First-principles data

According to BLYP, Bi3FeMo2O12 (space group C2/c) (remark: in its own antiferromagnetic order) has a net magnetisation of 0.00 μB per formula unit.
At the DFT (r2SCAN) level, Ca2Sc8N9 (space group R-3m) shows a net magnetic moment of 0.00 μB/formula unit.
At the r2SCAN+rVV10 level, Zn2GaAlSb2Se2 (space group P21) shows a magnetic moment per formula unit of 0.00 μB.
According to DFT (r2SCAN), Gd3InO6 (space group C2/m) has a total spin moment of 0.00 μB/formula unit.
According to r2SCAN+rVV10, Rb2PbCdBr4Cl2 (space group P21/c) has a net moment per formula unit of 0.00 μB.
According to mBJ, RbCrF6 (space group R-3) has a net magnetic moment of 1.00 μB/formula unit.
At the DFT (r2SCAN) level, Hf3Ti (space group P-6m2) (remark: the magnetic order is undecided) shows a net magnetic moment of 0.2 μB/formula unit.
According to DFT (PBEsol), Ir2Ni (space group P-3m1) has a total magnetic moment of 0.08 μB/formula unit.
According to DFT (r2SCAN), Ba4Fe2O7 (space group P21/c) has a total magnetic moment per formula unit of 0.00 μB.
According to DFT (r2SCAN), PtPdNi2 (space group R-3m) (remark: another spin order may be lower) has a net moment per formula unit of 2.41 μB.
At the DFT (r2SCAN) level, BaMn3O4 (space group I-42m) shows a total magnetic moment of 0.00 μB per formula unit.
At the DFT (PBEsol) level, Co2NiGa (space group P4/mmm) (remark: other calculations of this phase find no net moment) shows a total magnetic moment of 2.93 μB/formula unit.
At the DFT (PBEsol) level, Ru2PtCoSi4 (space group Pm) shows a magnetic moment of 0.36 μB/formula unit.
According to HSE06+D3, Na4SeS (space group P4/mmm) has a net magnetic moment of 0.00 μB per formula unit.
According to DFT (PBEsol), NiPdSb2 (space group P-3m1) has a net magnetic moment of 0.00 μB per formula unit.
At the PBE+U level, PbMnCO4 (space group Pnma) shows a total spin moment per formula unit of 0.00 μB.